Compound; Space group; Case; Method; Remark; Formation energy for E_F in the middle of the band gap [eV]
MgSc2S4; Fd-3m; interstitial Sc, in the growth that favours it most; r2SCAN with HSE06 band edges; further charges may be stable; -0.26